DFT results

| Formula | Symmetry | Method | Unit-cell volume [Å³] | Number of atoms in the cell |
|---|---|---|---|---|
| Ag2SnSbSe4 | P2/m, no. 10 | PBEsol | 179.6 | 8 |